Calculated properties

Crystal  Space group  System  Method  Remark  Result
BaSr2(PO4)2  R-3m  holes  HSE06 + SOC  -  Seebeck coefficient at 900 K (doping 1e+18 per cm³) 868 μV/K; Seebeck coefficient at 900 K (doping 1e+19 per cm³) 669 μV/K; Seebeck coefficient at 900 K (doping 1e+20 per cm³) 471 μV/K; Seebeck coefficient at 900 K (doping 1e+21 per cm³) 272 μV/K
monoclinic NaGeTaO5  C2/c  holes in the valence band  HSE06 + SOC  The holes are so heavy that they may hop rather than move in bands, which the calculation assumes  Seebeck coefficient at 900 K (doping 1e+18 per cm³) 856 μV/K; Seebeck coefficient at 900 K (doping 1e+19 per cm³) 657 μV/K; Seebeck coefficient at 900 K (doping 1e+20 per cm³) 459 μV/K; Seebeck coefficient at 900 K (doping 1e+21 per cm³) 261 μV/K
tetragonal SrLa2Ta2N6  I4/mmm  electron carriers  HSE06 + SOC  -  Seebeck coefficient at 900 K (doping 1e+18 per cm³) -355 μV/K; Seebeck coefficient at 900 K (doping 1e+19 per cm³) -464 μV/K; Seebeck coefficient at 900 K (doping 1e+20 per cm³) -276 μV/K; Seebeck coefficient at 900 K (doping 1e+21 per cm³) -89 μV/K
tetragonal AgCuCdSiTe4  I-4  electron carriers  HSE06 + SOC  -  Seebeck coefficient at 900 K (doping 1e+18 per cm³) -504 μV/K; Seebeck coefficient at 900 K (doping 1e+19 per cm³) -319 μV/K; Seebeck coefficient at 900 K (doping 1e+20 per cm³) -162 μV/K
α-Li3N  -  electron carriers  HSE06 + SOC  -  Seebeck coefficient at 900 K (doping 1e+18 per cm³) -631 μV/K; Seebeck coefficient at 900 K (doping 1e+19 per cm³) -434 μV/K; Seebeck coefficient at 900 K (doping 1e+20 per cm³) -246 μV/K; Seebeck coefficient at 900 K (doping 1e+21 per cm³) -93 μV/K
tetragonal SrTiO3  I4/mcm  electrons  HSE06 + SOC  -  Seebeck coefficient at 900 K (doping 1e+18 per cm³) -751 μV/K; Seebeck coefficient at 900 K (doping 1e+19 per cm³) -553 μV/K; Seebeck coefficient at 900 K (doping 1e+20 per cm³) -356 μV/K; Seebeck coefficient at 900 K (doping 1e+21 per cm³) -169 μV/K
rhombohedral SiAsTe3  R-3  electron carriers  HSE06 + SOC  -  Seebeck coefficient at 900 K (doping 1e+18 per cm³) -522 μV/K; Seebeck coefficient at 900 K (doping 1e+19 per cm³) -409 μV/K; Seebeck coefficient at 900 K (doping 1e+20 per cm³) -236 μV/K; Seebeck coefficient at 900 K (doping 1e+21 per cm³) -94 μV/K
monoclinic Sr2YNbO6  P2_1/c  electron carriers  r2SCAN + SOC  -  Seebeck coefficient at 900 K (doping 1e+18 per cm³) -771 μV/K; Seebeck coefficient at 900 K (doping 1e+19 per cm³) -573 μV/K; Seebeck coefficient at 900 K (doping 1e+20 per cm³) -377 μV/K; Seebeck coefficient at 900 K (doping 1e+21 per cm³) -190 μV/K
orthorhombic Y2Se2S  Cmcm  holes in the valence band  HSE06 + SOC  -  Seebeck coefficient at 900 K (doping 1e+18 per cm³) 585 μV/K; Seebeck coefficient at 900 K (doping 1e+19 per cm³) 389 μV/K; Seebeck coefficient at 900 K (doping 1e+20 per cm³) 204 μV/K; Seebeck coefficient at 900 K (doping 1e+21 per cm³) 83 μV/K
natisite-type Na2TiGeO5  -  electron carriers  HSE06 + SOC  -  Seebeck coefficient at 900 K (doping 1e+18 per cm³) -831 μV/K; Seebeck coefficient at 900 K (doping 1e+19 per cm³) -633 μV/K; Seebeck coefficient at 900 K (doping 1e+20 per cm³) -435 μV/K; Seebeck coefficient at 900 K (doping 1e+21 per cm³) -238 μV/K
tetragonal Li4RhH5  I4/mmm  holes in the valence band  r2SCAN + SOC  The undoped crystal's own electrons and holes change the coefficient by 10 μV/K or more up to 10²¹ per cm³ at 300 K, up to 10²¹ at 600 K and up to 10²¹ at 900 K, and the second set's often at heavier doping and lower temperature too. Those values, of which some even have their sign reversed, hang on the overlap, and on giving electrons and holes the same relaxation time. r2SCAN can close a real gap  Seebeck coefficient at 900 K (doping 1e+18 per cm³) -2 μV/K; Seebeck coefficient at 900 K (doping 1e+19 per cm³) -2 μV/K; Seebeck coefficient at 900 K (doping 1e+20 per cm³) -2 μV/K; Seebeck coefficient at 900 K (doping 1e+21 per cm³) -3 μV/K
monoclinic Re2SbO6  C2/c  electron carriers  r2SCAN + SOC  The undoped crystal's own electrons and holes change the coefficient by 10 μV/K or more up to 10²¹ per cm³ at 300 K, up to 10²¹ at 600 K and up to 10²¹ at 900 K, and the second set's often at heavier doping and lower temperature too. Those values hang on the overlap, and on giving electrons and holes the same relaxation time. r2SCAN can close a real gap. HSE06 gives these bands no gap  Seebeck coefficient at 900 K (doping 1e+18 per cm³) -14 μV/K; Seebeck coefficient at 900 K (doping 1e+19 per cm³) -14 μV/K; Seebeck coefficient at 900 K (doping 1e+20 per cm³) -13 μV/K; Seebeck coefficient at 900 K (doping 1e+21 per cm³) -3 μV/K
orthorhombic Ba2CaBi2  Cmc2_1  holes in the valence band  r2SCAN + SOC  The undoped crystal's own electrons and holes change the coefficient by 10 μV/K or more up to 10¹⁸ per cm³ at 900 K, and the second set's often at heavier doping and lower temperature too. Those values hang on the gap, and on giving electrons and holes the same relaxation time. r2SCAN usually makes a gap too narrow  Seebeck coefficient at 900 K (doping 1e+18 per cm³) 210 μV/K; Seebeck coefficient at 900 K (doping 1e+19 per cm³) 435 μV/K; Seebeck coefficient at 900 K (doping 1e+20 per cm³) 250 μV/K; Seebeck coefficient at 900 K (doping 1e+21 per cm³) 87 μV/K
β-K2Hg3Ge2S8  -  holes in the valence band  r2SCAN + SOC  -  Seebeck coefficient at 900 K (doping 1e+18 per cm³) 631 μV/K; Seebeck coefficient at 900 K (doping 1e+19 per cm³) 433 μV/K; Seebeck coefficient at 900 K (doping 1e+20 per cm³) 243 μV/K; Seebeck coefficient at 900 K (doping 1e+21 per cm³) 98 μV/K
monoclinic SbAsSe3  P2_1/m  electron carriers  r2SCAN + SOC  The undoped crystal's own electrons and holes change the coefficient by 10 μV/K or more up to 10¹⁹ per cm³ at 600 K and up to 10²⁰ at 900 K, and the second set's often at heavier doping and lower temperature too. Those values hang on the gap, and on giving electrons and holes the same relaxation time. r2SCAN usually makes a gap too narrow. HSE06 gives these bands a gap of 0.54 eV  Seebeck coefficient at 900 K (doping 1e+18 per cm³) -52 μV/K; Seebeck coefficient at 900 K (doping 1e+19 per cm³) -101 μV/K; Seebeck coefficient at 900 K (doping 1e+20 per cm³) -246 μV/K; Seebeck coefficient at 900 K (doping 1e+21 per cm³) -132 μV/K
monoclinic Zn2InAsO6  C2/c  electron carriers  HSE06 + SOC  -  Seebeck coefficient at 900 K (doping 1e+18 per cm³) -465 μV/K; Seebeck coefficient at 900 K (doping 1e+19 per cm³) -271 μV/K; Seebeck coefficient at 900 K (doping 1e+20 per cm³) -106 μV/K
orthorhombic Bi2Te3  Fmm2  electron carriers  HSE06 + SOC  -  Seebeck coefficient at 900 K (doping 1e+18 per cm³) -59 μV/K; Seebeck coefficient at 900 K (doping 1e+19 per cm³) -81 μV/K; Seebeck coefficient at 900 K (doping 1e+20 per cm³) -108 μV/K
tetragonal BeCdSn2As4  I-4  electron carriers  r2SCAN + SOC  The undoped crystal's own electrons and holes change the coefficient by 10 μV/K or more up to 10¹⁸ per cm³ at 900 K, and the second set's often at heavier doping and lower temperature too. Those values hang on the gap, and on giving electrons and holes the same relaxation time. r2SCAN usually makes a gap too narrow. HSE06 gives these bands a gap of 0.77 eV  Seebeck coefficient at 900 K (doping 1e+18 per cm³) -237 μV/K; Seebeck coefficient at 900 K (doping 1e+19 per cm³) -280 μV/K; Seebeck coefficient at 900 K (doping 1e+20 per cm³) -160 μV/K
Cu2WTe4  I-42m  holes  HSE06 + SOC  -  Seebeck coefficient at 900 K (doping 1e+18 per cm³) 535 μV/K; Seebeck coefficient at 900 K (doping 1e+19 per cm³) 436 μV/K; Seebeck coefficient at 900 K (doping 1e+20 per cm³) 247 μV/K; Seebeck coefficient at 900 K (doping 1e+21 per cm³) 101 μV/K
cubic Ba2PtHfO6  Fm-3m  electron carriers  HSE06 + SOC  -  Seebeck coefficient at 900 K (doping 1e+18 per cm³) -768 μV/K; Seebeck coefficient at 900 K (doping 1e+19 per cm³) -570 μV/K; Seebeck coefficient at 900 K (doping 1e+20 per cm³) -372 μV/K; Seebeck coefficient at 900 K (doping 1e+21 per cm³) -182 μV/K
Ba2Ta2O7  C2/m  electrons  HSE06 + SOC  -  Seebeck coefficient at 900 K (doping 1e+18 per cm³) -556 μV/K; Seebeck coefficient at 900 K (doping 1e+19 per cm³) -359 μV/K; Seebeck coefficient at 900 K (doping 1e+20 per cm³) -173 μV/K
orthorhombic CuCoSnS4  Imma  holes in the valence band  r2SCAN + SOC  The undoped crystal's own electrons and holes change the coefficient by 10 μV/K or more up to 10¹⁹ per cm³ at 600 K and up to 10²⁰ at 900 K, and the second set's often at heavier doping and lower temperature too. Those values, of which some even have their sign reversed, hang on the gap, and on giving electrons and holes the same relaxation time. r2SCAN usually makes a gap too narrow  Seebeck coefficient at 900 K (doping 1e+18 per cm³) -169 μV/K; Seebeck coefficient at 900 K (doping 1e+19 per cm³) -68 μV/K; Seebeck coefficient at 900 K (doping 1e+20 per cm³) 342 μV/K; Seebeck coefficient at 900 K (doping 1e+21 per cm³) 221 μV/K
tetragonal YIn(PO4)2  I-4m2  holes in the valence band  r2SCAN + SOC  -  Seebeck coefficient at 900 K (doping 1e+18 per cm³) 848 μV/K; Seebeck coefficient at 900 K (doping 1e+19 per cm³) 649 μV/K; Seebeck coefficient at 900 K (doping 1e+20 per cm³) 452 μV/K; Seebeck coefficient at 900 K (doping 1e+21 per cm³) 260 μV/K
orthorhombic TaNiB2  Pnma  electron carriers  HSE06 + SOC  -  Seebeck coefficient at 900 K (doping 1e+18 per cm³) 11 μV/K; Seebeck coefficient at 900 K (doping 1e+19 per cm³) 11 μV/K; Seebeck coefficient at 900 K (doping 1e+20 per cm³) 10 μV/K; Seebeck coefficient at 900 K (doping 1e+21 per cm³) 7 μV/K
C2H4AgN5O5  Cc  electrons  HSE06 + SOC  The electrons are so heavy that they may hop rather than move in bands, which the calculation assumes  Seebeck coefficient at 900 K (doping 1e+18 per cm³) -826 μV/K; Seebeck coefficient at 900 K (doping 1e+19 per cm³) -628 μV/K; Seebeck coefficient at 900 K (doping 1e+20 per cm³) -429 μV/K; Seebeck coefficient at 900 K (doping 1e+21 per cm³) -227 μV/K
CuAu-I-type GaSb0.5As0.5  -  electron carriers  HSE06 + SOC  -  Seebeck coefficient at 900 K (doping 1e+18 per cm³) -324 μV/K; Seebeck coefficient at 900 K (doping 1e+19 per cm³) -261 μV/K; Seebeck coefficient at 900 K (doping 1e+20 per cm³) -127 μV/K
tetragonal Ag2CuPS4  I-4  holes in the valence band  r2SCAN + SOC  -  Seebeck coefficient at 900 K (doping 1e+18 per cm³) 822 μV/K; Seebeck coefficient at 900 K (doping 1e+19 per cm³) 625 μV/K; Seebeck coefficient at 900 K (doping 1e+20 per cm³) 427 μV/K; Seebeck coefficient at 900 K (doping 1e+21 per cm³) 232 μV/K
tetragonal ordered Hg0.5Zn0.5Te  I-42d  electron carriers  r2SCAN + SOC  The undoped crystal's own electrons and holes change the coefficient by 10 μV/K or more up to 10¹⁸ per cm³ at 900 K, and the second set's often at heavier doping and lower temperature too. Those values hang on the gap, and on giving electrons and holes the same relaxation time. r2SCAN usually makes a gap too narrow. HSE06 gives these bands a gap of 0.79 eV  Seebeck coefficient at 900 K (doping 1e+18 per cm³) -190 μV/K; Seebeck coefficient at 900 K (doping 1e+19 per cm³) -125 μV/K
monoclinic Ba2SrGa2As4  C2/m  holes in the valence band  HSE06 + SOC  -  Seebeck coefficient at 900 K (doping 1e+18 per cm³) -102 μV/K; Seebeck coefficient at 900 K (doping 1e+19 per cm³) 95 μV/K; Seebeck coefficient at 900 K (doping 1e+20 per cm³) 254 μV/K; Seebeck coefficient at 900 K (doping 1e+21 per cm³) 94 μV/K
monoclinic Ca2VN3  C2/c  electron carriers  r2SCAN + SOC  -  Seebeck coefficient at 900 K (doping 1e+18 per cm³) -764 μV/K; Seebeck coefficient at 900 K (doping 1e+19 per cm³) -566 μV/K; Seebeck coefficient at 900 K (doping 1e+20 per cm³) -368 μV/K; Seebeck coefficient at 900 K (doping 1e+21 per cm³) -174 μV/K
rhombohedral GaAlO3  R32  holes in the valence band  HSE06 + SOC  -  Seebeck coefficient at 900 K (doping 1e+18 per cm³) 870 μV/K; Seebeck coefficient at 900 K (doping 1e+19 per cm³) 672 μV/K; Seebeck coefficient at 900 K (doping 1e+20 per cm³) 474 μV/K; Seebeck coefficient at 900 K (doping 1e+21 per cm³) 278 μV/K
rhombohedral GeSe  R-3m  electron carriers  r2SCAN + SOC  The undoped crystal's own electrons and holes change the coefficient by 10 μV/K or more up to 10¹⁹ per cm³ at 300 K, up to 10²⁰ at 600 K and up to 10²⁰ at 900 K, and the second set's often at heavier doping and lower temperature too. Those values hang on the gap, and on giving electrons and holes the same relaxation time. r2SCAN usually makes a gap too narrow. HSE06 gives these bands a gap of 0.19 eV  Seebeck coefficient at 900 K (doping 1e+18 per cm³) -83 μV/K; Seebeck coefficient at 900 K (doping 1e+19 per cm³) -93 μV/K; Seebeck coefficient at 900 K (doping 1e+20 per cm³) -161 μV/K; Seebeck coefficient at 900 K (doping 1e+21 per cm³) -110 μV/K